{"formula": "Rb3K3OTe2", "sg": "Fmm2", "xc": "SevenNet-0 (machine-learned potential)", "unit cell volume [Å³]": 1313, "number of atoms in the cell": 36}
{"formula": "Sr2Pd6Sn", "sg": "C2/m", "xc": "SG4", "unit cell volume [Å³]": 353.3, "number of formula units Z": 2}
{"formula": "fergusonite YNbO4", "sg": "C2/c", "xc": "r²SCAN", "unit cell volume (24 atoms) [Å³]": 295.4}
{"formula": "hexagonal GeSb2Te4", "sg": "R-3m", "xc": "r²SCAN+rVV10", "unit cell volume (hexagonal axes) [Å³]": 649.8, "number of formula units Z": 3, "volume per atom [Å³]": 30.94}
{"formula": "C18H12N4", "sg": "P-1", "xc": "PET-OMat-S+D3(BJ) (machine-learned potential)", "unit cell volume [Å³]": 359.5, "number of formula units Z": 1}
{"formula": "NaSe", "sg": "C2/m", "xc": "LC-ωPBE", "unit cell volume (8 atoms) [Å³]": 191.0}
{"formula": "YAl3N4", "sg": "Pm", "xc": "PBE", "unit cell volume (8 atoms) [Å³]": 98.86}
{"formula": "Rh7Ga", "sg": "Fm-3m", "xc": "HSE06", "unit cell volume [Å³]": 432.7, "number of atoms in the cell": 32}